r2SCAN + spin-orbit coupling predicts that Cu2HfS3 [P21/m] has a spin splitting ΔEVB of 0.00 meV, a linear-in-k valence-band spin-splitting parameter of 0.00 eV Å, a conduction-band spin splitting of 0.00 meV and a spin-splitting parameter α of the conduction band of 0.00 eV Å.